r²SCAN+rVV10 gives Ca6CBi2O (Fm-3m) a cell volume of 946.0 Å³, a number of formula units Z of 4 and a volume per atom of 23.65 Å³.
DFT (PBE) predicts that Ta2OsIrGe2 (P-4m2) has a cell volume (Z = 1) of 109.8 Å³.
DFT (PBE) predicts that Ho2Ni14Sn3 (R-3m) has a cell volume (hexagonal axes, Z = 3) of 807.1 Å³.
PET-OMAD-S+D3(BJ) (machine-learned potential) predicts that ScInN2 (R-3m) has a cell volume (hexagonal axes) of 138.7 Å³ and a number of atoms in the cell of 12.
r2SCAN meta-GGA predicts that Sc2NbO5 (Pnnm) has a cell volume (Z = 4) of 416.6 Å³.
r²SCAN+U predicts that YMnBO5 (P21/c) has a cell volume (Z = 8) of 682.2 Å³.
r2SCAN meta-GGA predicts that AgIn (Pm-3m) has a cell volume (2 atoms) of 41.50 Å³.
r²SCAN+rVV10 predicts that CaPdCu (Imma) has a cell volume (12 atoms) of 209.3 Å³.
r2SCAN meta-GGA predicts that Ca4MgZn(AsO4)4·4H2O (P-1) has a cell volume of 396.3 Å³, a number of formula units Z of 1 and a volume per atom of 10.43 Å³.
DFT-LDA gives GeSb2Te4 (R3m) a cell volume (hexagonal axes) of 625.5 Å³, a number of atoms in the cell of 21 and a volume per atom of 29.79 Å³.
PBEsol+D3(BJ) predicts that KLaS2 (R-3m) has a cell volume (hexagonal axes) of 322.5 Å³ and a number of formula units Z of 3.
SevenNet-l3i5 (machine-learned potential) gives Sr2Hf3O8 (C2/m) a cell volume (Z = 2) of 400.0 Å³.
optB88-vdW predicts that InB3Sb2As2 (Amm2) has a cell volume of 320.2 Å³ and a number of formula units Z of 2.
PET-OMat-S+D3(BJ) (machine-learned potential) predicts that Zr2Sn3S5Se5 (P3m1) has a cell volume (15 atoms) of 357.8 Å³.
WC predicts that Mg2C3 (C2/m) has a cell volume of 110.4 Å³ and a number of atoms in the cell of 10.
r2SCAN meta-GGA gives Pd2InGa (P4/mmm) a cell volume (4 atoms) of 64.00 Å³ and a volume per atom of 16.00 Å³.
MACE-MPA-0 (machine-learned potential) gives MgGeZn4O6 (P3m1) a cell volume (Z = 1) of 157.2 Å³.
r2SCAN meta-GGA predicts that La8RhAl2 (Immm) has a cell volume (Z = 2) of 659.6 Å³ and a volume per atom of 29.98 Å³.
PET-OMat-S (machine-learned potential) gives PtAgCu4 (Cm) a cell volume of 162.3 Å³ and a number of formula units Z of 2.
PET-OMAD-S (machine-learned potential) predicts that ReAlPb (P4/nmm) has a cell volume of 112.3 Å³, a number of formula units Z of 2 and a volume per atom of 18.72 Å³.
MACE-MPA-0+D3(BJ) (machine-learned potential) predicts that BiSb3Pb4O14 (R-3m) has a cell volume (hexagonal axes) of 957.7 Å³ and a number of formula units Z of 3.
DFT-LDA predicts that Ga3Al (P4/mmm) has a cell volume (4 atoms) of 67.38 Å³.
DFT (PBEsol) gives CmPt2 (Fd-3m) a cell volume of 444.0 Å³, a number of atoms in the cell of 24 and a volume per atom of 18.50 Å³.
r2SCAN meta-GGA gives BaCaRh2H6 (P4mm) a cell volume of 110.3 Å³ and a number of formula units Z of 1.
r2SCAN meta-GGA gives BiTe (Fm-3m) a cell volume (Z = 4) of 270.9 Å³.
PET-MAD-S 1.6 (machine-learned potential) predicts that ZrTiPd2Cu2Al2 (P-4m2) has a cell volume of 120.2 Å³ and a number of formula units Z of 1.
DFT-LDA predicts that Mg4RhZn (P4/mmm) has a cell volume (Z = 1) of 102.3 Å³ and a volume per atom of 17.04 Å³.
optB88-vdW gives Tl2Hg3Se4 (C2/c) a cell volume of 1050 Å³ and a number of formula units Z of 4.
HSE06 hybrid DFT predicts that Zn4GeSe5 (I4) has a cell volume of 416.7 Å³, a number of atoms in the cell of 20 and a volume per atom of 20.83 Å³.
r²SCAN+rVV10 gives NaP (P212121) a cell volume (16 atoms) of 334.7 Å³.
DFT (PBEsol) predicts that La2Pt2Mg (P4/mbm) has a cell volume of 238.6 Å³ and a number of formula units Z of 2.
Stillinger-Weber (force field) predicts that ordered Cd0.8Hg0.2Te (Imm2) has a cell volume of 678.5 Å³ and a number of atoms in the cell of 20.